Simulation summary

When a neutral arsenic antisite on the gallium site in trigonal Ga3In5As8 (P3m1) (32-atom host supercell, chemical potentials taken from the elemental phases) is calculated with DFT (PBEsol), the formation energy is 1.56 eV.
When a neutral missing selenium atom (site 6 of 6) in triclinic BiSb5Se6Te3 (P1) (30-atom host supercell, chemical potentials taken from the elemental phases) is calculated with optPBE-vdW (remark: doubtful: it includes the strain energy of another functional's geometry), the formation energy is 1.44 eV.
When the neutral cadmium self-interstitial in tetragonal HgCd2MgTe4 (I-42m) (40-atom host supercell, chemical potentials taken from the elemental phases) is calculated with WC (remark: doubtful: it includes the strain energy of another functional's geometry), the formation energy is 1.49 eV.
We ran r2SCAN+rVV10 on a neutral missing phosphorus atom in orthorhombic Ba5P4 (Cmce) (8f (0, 0.1, 0.6), under phosphorus-rich growth conditions) and found that its formation energy is 2.36 eV.
When a neutral missing selenium atom (next to 3 Hg and 1 Mg) in orthorhombic HgMgSe2 (Pmn21) (32-atom host supercell, chemical potentials taken from the elemental phases) is calculated with hybrid DFT (HSE06) (remark: doubtful: it includes the strain energy of another functional's geometry), the formation energy is 2.09 eV.
When a neutral bismuth antisite on the silver site in rhombohedral Bi6AgPt (R-3) (32-atom host supercell, chemical potentials taken from the elemental phases) is calculated with hybrid DFT (HSE06) (remark: doubtful: it includes the strain energy of another functional's geometry), the formation energy is 0.09 eV.
When a neutral missing oxygen atom in triclinic Gd4CaO7 (P-1) (2i, frac. coords. 0.44 0.02 0.72, μ_O at the O-rich limit) is calculated with DFT (r2SCAN), the formation energy is 6.53 eV.
When a neutral missing manganese atom in D023 Pd3Mn (I4/mmm) (manganese-rich environment) is calculated with DFT (r2SCAN), the formation energy is 2.72 eV.